When a Re_Si center in amorphous Si0.4N0.4O0.2 (arithmetic mean over sites) is calculated with HSE06 hybrid DFT (remark: this method missed its lab check in oxides; a learned potential made the glass), the ε_vert(+1→0) − E_VBM is 2.38 eV, the vertical transition level (+1 → 0), depth below the conduction band minimum is 2.40 eV, the ε_vert(0→+1) − E_VBM is 0.56 eV, the vertical transition level (0 → +1), depth below the conduction band minimum is 4.22 eV, the ε_vert(0→-1) − E_VBM is 3.64 eV and the vertical transition level (0 → -1), depth below the conduction band minimum is 1.05 eV.
When a Se_N center in amorphous N-Si (42.9 at.% Si, balance N) (arithmetic mean over sites) is calculated with HSE06 hybrid DFT (remark: this method missed its lab check in oxides; a learned potential made the glass; only 3 of 6 sites gave a value), the ε_vert(+1→0) − E_VBM is 3.47 eV and the vertical transition level (+1 → 0), depth below the conduction band minimum is 0.70 eV.